Calculated properties

compound	space group	functional	remark	result
Na2ZnBr4	No. 62	r2SCAN+rVV10	-	rms displacement at 298 K (Na, a) 0.194 Å; rms displacement at 298 K (Na, b) 0.188 Å; rms displacement at 298 K (Na, c) 0.179 Å; rms displacement at 298 K (Zn, a) 0.172 Å; rms displacement at 298 K (Zn, b) 0.174 Å; rms displacement at 298 K (Zn, c) 0.138 Å
Mn2NbGa	Fm-3m	r2SCAN	-	nearest neighbours (Mn–Ga) 2.69 Å; nearest neighbours (Mn–Nb) 2.69 Å
laitakarite (Bi4Se3)	R-3m	r2SCAN with spin–orbit coupling	The undoped crystal's own electrons and holes change the coefficient by 10 μV/K or more up to 10²⁰ per cm³ at 300 K, up to 10²⁰ at 600 K and up to 10²¹ at 900 K, and the second set's often at heavier doping and lower temperature too. Those values, of which some even have their sign reversed, hang on the overlap, and on giving electrons and holes the same relaxation time. r2SCAN can close a real gap. HSE06 gives these bands no gap	undoped Seebeck coefficient with scattering by density of states (300 K) 9 μV/K; undoped Seebeck coefficient with scattering by density of states (600 K) 12 μV/K
Ba2LaInO5	No. 36	r2SCAN	-	energy above hull 53 meV/atom; cohesive energy 5.50 eV/atom; density 6.39 g/cm³